Simulation summary

Compound & Space group & Method & Optical dielectric constant (real part, 633 nm) & Imaginary part of the dielectric constant at a wavelength of 633 nm \\
\hline
Sn$_2$PdY & P4/nmm, #129 & r2SCAN meta-GGA & 4.8 & 19 \\
Zn$_3$NaK$_4$F$_{12}$ & Im-3m, #229 & r2SCAN meta-GGA & 1.6 & 0.18 \\
PtSr$_4$N & C2/c, #15 & r2SCAN meta-GGA & 0.50 & 6.0 \\
Ir$_3$Ce & R-3m, #166 & r2SCAN meta-GGA & -9.6 & 34 \\
Zr3RuN & Cmcm & r2SCAN meta-GGA & 0.40 & 21 \\
Zn$_4$Ni$_5$ & I4/mmm, #139 & r2SCAN meta-GGA & -11 & 17 \\
Au$_3$Mg$_4$Ge & P4/mmm, #123 & r2SCAN meta-GGA & -29 & 11 \\
Sn$_2$AgPdLa & P4/nmm, #129 & r2SCAN meta-GGA & -1.4 & 16 \\
Pd$_5$P$_2$ & C2/c, #15 & r2SCAN meta-GGA & -2.8 & 18 \\
Ca$_2$As$_2$Te & I4/mmm, #139 & r2SCAN+rVV10 & -3.2 & 1.5 \\
Mg$_3$Sr$_2$ & Cmce, #64 & r2SCAN meta-GGA & -11 & 5.9 \\
Cu$_2$Sc$_2$Sb & P4/mbm, #127 & r2SCAN meta-GGA & 5.0 & 20 \\